Formula, Symmetry, Method, Result, experimental value
Fe7Ti, Im-3m, DFT-r2SCAN, shear modulus μ 43 GPa, -
chalcopyrite magnesium germanium phosphide, -, DFT-r2SCAN, shear modulus μ 35 GPa; elastic modulus 90 GPa, -
AgBaLaTe3, P21/m, r²SCAN+rVV10, shear modulus μ 18.3 GPa; elastic modulus 46.8 GPa; lateral contraction ratio ν 0.28; density ρ 5.96 g/cc; hydrostatic bulk modulus 34.2 GPa; universal anisotropy 0.75, -
MgNiO2, R-3m, r²SCAN+U, shear modulus μ 121 GPa; elastic modulus 300 GPa; lateral contraction ratio ν 0.24; density ρ 5.18 g/cc; hydrostatic bulk modulus 189 GPa; universal anisotropy 0.00, -
MgZr5N6, C2/m, r²SCAN+rVV10, shear modulus μ 167 GPa; elastic modulus 410 GPa, -
Zr2TiRu3, P4/mmm, DFT-r2SCAN, shear modulus μ 92.6 GPa; elastic modulus 241 GPa; lateral contraction ratio ν 0.30; density ρ 9.03 g/cc; hydrostatic bulk modulus 202 GPa; universal anisotropy 0.48, -
BiHoS3, Pnma, r²SCAN+rVV10, shear modulus μ 34 GPa; elastic modulus 85 GPa, -
CaIn7Pt2, I4/mmm, DFT-r2SCAN, shear modulus μ 33.2 GPa; elastic modulus 86.3 GPa; lateral contraction ratio ν 0.30; density ρ 8.85 g/cc; hydrostatic bulk modulus 72.1 GPa; universal anisotropy 0.11, -
tin(II) phosphate, P21/c, DFT-r2SCAN, shear modulus μ 12.0 GPa; elastic modulus 28.6 GPa; lateral contraction ratio ν 0.19; density ρ 4.03 g/cc; hydrostatic bulk modulus 14.7 GPa; universal anisotropy 0.46, Sn3(PO4)2 (amorphous): density 3.823 g/cm³ (290 K)
Al2SiTe, I-42d, r²SCAN+rVV10, shear modulus μ 32.7 GPa; elastic modulus 83.0 GPa; lateral contraction ratio ν 0.27; density ρ 3.32 g/cc; hydrostatic bulk modulus 59.8 GPa; universal anisotropy 0.43, -
lithium nitrate, R-3c, r²SCAN+rVV10, shear modulus μ 35 GPa; elastic modulus 85 GPa, -
Fe2Ni5Cu, P4/mmm, DFT-r2SCAN, shear modulus μ 94 GPa; elastic modulus 245 GPa, -
F4MgMn, C2/c, r²SCAN+U, shear modulus μ 38.9 GPa; elastic modulus 101 GPa; lateral contraction ratio ν 0.31; density ρ 3.76 g/cc; hydrostatic bulk modulus 82.9 GPa; universal anisotropy 0.51, -
N4ScZr4, I4/m, DFT-r2SCAN, shear modulus μ 129 GPa; elastic modulus 320 GPa, -
CDy6In2, Fm-3m, DFT-r2SCAN, shear modulus μ 44 GPa; elastic modulus 106 GPa, -
La2Co2O3S2, I4/mmm, DFT-r2SCAN, shear modulus μ 47 GPa; elastic modulus 123 GPa, -
Co6H5O12, P21/m, r²SCAN+U, shear modulus μ 109 GPa; elastic modulus 268 GPa, -
HfIr2Zn, P4/mmm, DFT-r2SCAN, shear modulus μ 87.5 GPa; elastic modulus 233 GPa; lateral contraction ratio ν 0.33; density ρ 17 g/cc; hydrostatic bulk modulus 229 GPa; universal anisotropy 0.87, -
BaS2Se, C2/c, r²SCAN+rVV10, shear modulus μ 11.8 GPa; elastic modulus 29.6 GPa; lateral contraction ratio ν 0.25; density ρ 4.20 g/cc; hydrostatic bulk modulus 13.8 GPa; universal anisotropy 2.9, -
BiLiSe2, P-3m1, r²SCAN+rVV10, shear modulus μ 23 GPa; elastic modulus 58 GPa, -
HfVW, Imma, DFT-r2SCAN, shear modulus μ 54 GPa; elastic modulus 148 GPa, -
calcium metasilicate, P21/m, DFT-r2SCAN, shear modulus μ 41.4 GPa; elastic modulus 109 GPa; lateral contraction ratio ν 0.31; density ρ 2.94 g/cc; hydrostatic bulk modulus 94.9 GPa; universal anisotropy 0.74, "CaSiO3 (perovskite, Pm-3m): bulk modulus 246 GPa (from high-pressure compression data, K0' = 4, not quenchable); CaSiO3 (pseudowollastonite (α)): density 2.905 g/cm³ (298 K)"
AuMnTi2, P4/mmm, DFT-r2SCAN, shear modulus μ 52.8 GPa; elastic modulus 138 GPa; lateral contraction ratio ν 0.30; density ρ 8.89 g/cc; hydrostatic bulk modulus 117 GPa; universal anisotropy 1.8, -
CMnV, Pmn21, DFT-r2SCAN, shear modulus μ 103 GPa; elastic modulus 253 GPa, -
Mg3CdS4, P-43m, DFT-r2SCAN, shear modulus μ 20 GPa; elastic modulus 54 GPa, -
ScPd7Ga2, I4/mmm, DFT-r2SCAN, shear modulus μ 49.0 GPa; elastic modulus 133 GPa; lateral contraction ratio ν 0.35; density ρ 9.61 g/cc; hydrostatic bulk modulus 151 GPa; universal anisotropy 0.30, -
Ba4Co3NbO12, P1, r²SCAN+U, shear modulus μ 68.4 GPa; elastic modulus 175 GPa; lateral contraction ratio ν 0.28; density ρ 6.51 g/cc; hydrostatic bulk modulus 132 GPa; universal anisotropy 0.49, -
Ba3Cu2O10PtY2, C2/m, DFT-r2SCAN, shear modulus μ 55.3 GPa; elastic modulus 143 GPa; lateral contraction ratio ν 0.30; density ρ 6.88 g/cc; hydrostatic bulk modulus 114 GPa; universal anisotropy 0.39, -
Ca4Ru6O19, I23, DFT-r2SCAN, shear modulus μ 37.4 GPa; elastic modulus 100 GPa; lateral contraction ratio ν 0.34; density ρ 4.76 g/cc; hydrostatic bulk modulus 106 GPa; universal anisotropy 2.2, -
AlBa4O8Ta, P21/c, DFT-r2SCAN, shear modulus μ 39 GPa; elastic modulus 101 GPa, -
RbPdAlF6, Pnma, DFT-r2SCAN, shear modulus μ 28.6 GPa; elastic modulus 69.8 GPa; lateral contraction ratio ν 0.22; density ρ 4.25 g/cc; hydrostatic bulk modulus 39.1 GPa; universal anisotropy 0.76, -
nickel pyrophosphate, C2/c, r²SCAN+U, shear modulus μ 63.1 GPa; elastic modulus 162 GPa, -